First-principles data

Calculations on orthorhombic TlTiVO5 [P2_12_12_1] with r2SCAN+U yield a volume per atom of 13.4 Å³/atom.
With DFT-r2SCAN, we obtain for a neutral N interstitial in SrLaAuGe [F-43m] (32-atom cell) a maximum host-atom displacement of 0.443 Å.
Calculations on monoclinic Y6SbTe3Se2 [C2/m] with r2SCAN+rVV10 yield a shortest Y–Se bond length of 2.87 Å, a shortest Y–Sb bond length of 2.98 Å and a shortest Y–Te bond length of 3.06 Å.
Calculations on hexagonal NdNiAl [P-62m] with DFT-r2SCAN yield a G-modulus of 37.4 GPa, a modulus of elasticity of 98.2 GPa, a Poisson's ratio of 0.31, a density of 6.61 g/cm³, an incompressibility K of 86.5 GPa and an elastic anisotropy index Aᵁ of 0.38.
Calculations on rhombohedral BaSrPdCu [R3m] with r2SCAN+rVV10 yield a K0 of 24 GPa.
Calculations on tetragonal ZrSnTe [P4/nmm] with DFT-r2SCAN yield a Fermi-level DOS projected onto Zr 4d orbitals (per eV per Zr atom) of 0.50, a Fermi-level DOS projected onto Sn 5s orbitals (per eV per Sn atom) of 0.014, a Fermi-level DOS projected onto Sn 5p orbitals (per eV per Sn atom) of 0.077, a Fermi-level DOS projected onto Te 5s orbitals (per eV per Te atom) of 0.004 and a Fermi-level DOS projected onto Te 5p orbitals (per eV per Te atom) of 0.041.
Calculations on monoclinic K3ScH2F4 [C2/m] with DFT (LDA) (remark: doubtful) yield a CBM effective mass of 7.62 m_e.
Calculations on Na3Ag2HP4O14 [P-1] with DFT-r2SCAN yield a net magnetization of 0.00 μB/atom.
Calculations on orthorhombic CaYRh2Zn [Imm2] with DFT-r2SCAN (remark: without LO-TO splitting) yield a top zone-centre optical mode of 229 cm⁻¹.
Calculations on Sc2Se2S [Immm] with DFT-r2SCAN yield a cv at 298 K of 0.415 J g⁻¹ K⁻¹.
With DFT-r2SCAN, we obtain for a (10-12)-oriented trigonal YAl2Ge2 surface [P-3m1] (Ge termination above Al) a vertical relaxation of surface germanium (negative towards the centre of the slab) of 0.02 Å.
With r2SCAN+rVV10, we obtain for trigonal BaPaTaS6 [P-31c] an electron DOS mass mde of 14 m_e, a conduction-band effective DOS at 300 K of 1.3e+21 per cm³, a ΔE to next CB of 0.00 eV, a mh* of 1.5 m_e, a hole density-of-states effective mass of 1.5 m_e and an effective DOS Nv (T = 300 K) of 4.4e+19 per cm³.
Calculations on Sr2CaAl2P4 [C2/m] with DFT-HSE06 yield an electronic part of the relative permittivity (εel) of 7.64, a real part of the refractive index of 2.76, a double refraction of 0.170, a reflectance R (hν < Eg) of 0.220 and an electronic contribution to the polarizability of 34.6 Å³ per formula unit.
Calculations on non-crystalline Hf14.3Ti10.3Zr8.7O66.7 with r2SCAN+rVV10 (remark: a learned potential made the glass) yield a density of 6.850 g/cm³, a modulus of elasticity of 135.270 GPa, a mean cationic coordination number ⟨CN⟩ of 6.227, a bond length (mean) of 2.067 Å and an energy of formation of -3.584 eV/atom.
Calculations on trigonal Y2ZrN3 [P-3m1] (at 4 gigapascals) with DFT-HSE06 yield a calculated energy gap of 0.00 eV.
With r2SCAN with HSE06 band edges, we obtain for a Ba antisite on the La site (BaLa) in cubic BaLa2O4 [Fd-3m] (remark: further charges may be stable) a ZPL position for electron capture by a center of charge 0 of 4.01 eV, a structural relaxation energy after a defect of charge 0 captures an electron of 0.88 eV, an average phonon energy ⟨ħω⟩ for electron trapping at a defect of charge 0 of 38 meV, a lower bound on the HR factor for electron capture at charge 0 of 23.0, a classical NMP barrier (e⁻ capture, initial charge state 0) of 2.76 eV and a peak emission energy Eem for electron capture at charge 0 (if radiative) of 3.12 eV.
With r2SCAN+U shifted to the HSE06 gap, we obtain for orthorhombic NiP3O9 [Pbcm] a calculated absorption onset relative to the band gap of 0.06 eV, a direct optical absorption onset E_onset at 10 μm⁻¹ of 2.89 eV, a direct contribution to the absorption coefficient at 589 nm of 0.00 per μm and a η_max of an ideal 0.5 μm thick solar cell (direct transitions only) of 9.2 %.
Calculations on Cu2MgSnSe4 [P-42m] with DFT-r2SCAN yield an abs. cross section per particle volume (small sphere in water, 400–700 nm) of 7.6 μm²/μm³ and an abs. cross section per particle volume (small sphere in water, 700–1350 nm) of 5.2 μm²/μm³.
With r2SCAN+rVV10, we obtain for I41/amd GdVO4(100) on R3m InSe(0001) a work of interfacial separation of 0.30 J/m², a minimum interfacial distance of 3.09 Å and an interface dipole potential of 0.15 eV.
Calculations on a (110)-oriented cubic IrPdCuGa surface [F-43m] (8.4 Å thick) with BEEF-vdW yield a calculated energy gap of 0.00 eV.
Calculations on hexagonal Sc4SnN2S [P-6m2] with DFT-r2SCAN yield an avg. Bader charge (Sc) of 1.66 e, an avg. Bader charge (Sn) of -1.15 e, an avg. Bader charge (N) of -2.02 e and an avg. Bader charge (S) of -1.43 e.
Calculations on the NbTaO5/4H-SiC insulator-semiconductor interface with r2SCAN with hybrid band edges (remark: a learned potential made the glass) yield a valence band offset (barrier for holes) of 1.898 eV.
Calculations on SrAg3In4 [P4/mmm] with DFT-r2SCAN yield a formation energy from the elements of -0.23 eV/atom.
Calculations on monoclinic Mg2Ga5 [C2/m] with DFT-r2SCAN yield a zz component of the Mg electric-field-gradient tensor in its principal axis system of -0.16 ×10²¹ V/m², an asymmetry parameter of the electric field gradient at Mg of 0.62, a magnitude of the Mg quadrupole coupling constant of 0.760 MHz and a max. NQR freq. (Mg) of 0.214 MHz.